DFT results

formula  space group  system  theory  result
Re₆Se₇I₄  R3c  -  r²SCAN+rVV10  theoretical direct band gap 1.95 eV; theoretical band-gap energy (incl. SOC) 1.64 eV
PtPdAgGa  P4mm  Sn-on-Ga substitution (Sn_Ga), 1 out of 8  mBEEF  density of states within about 0.4 eV of the Fermi energy 0.271 states/eV per atom
MnRh₂TeO₈  P2/m  -  r²SCAN+U  hydrostatic bulk modulus 187 GPa
BaThCuZnSi₂  P3m1  temperature: 1200  PET-OMat, by classical dynamics  mean CLTE, 300 K to 1200 K (MD, universal potential) 14.5 ×10⁻⁶ K⁻¹
Ba₂InOsO₆  Fm3̄m  T = 300 K  DFT (r2SCAN)  third- to second-order force ratio F3/F2 in percent at classical thermal displacements 18; percent 4-phonon contribution to τ⁻¹ of heat-carrying phonons 18; coherence contribution to lattice thermal conductivity in percent 6
Ti4Mn2Zn3C3  C2/c  -  DFT (r2SCAN)  mean net atomic charge of Ti from Bader analysis 1.53 e; mean net atomic charge of Mn from Bader analysis 0.66 e; mean net atomic charge of Zn from Bader analysis -0.64 e; mean net atomic charge of C from Bader analysis -1.84 e
LaAg₄Ga₈  I4/mmm  -  DFT (r2SCAN)  real part of the relative permittivity at 633 nm -19; imaginary relative permittivity (2nk) at 633 nm 26
BaIn₂Ir₄Sn₄  I4̄2m  Ga-on-Sn substitution (Ga_Sn), 1 out of 12  PET-OMat-S (machine-learned potential)  substitutional energy 0.02 eV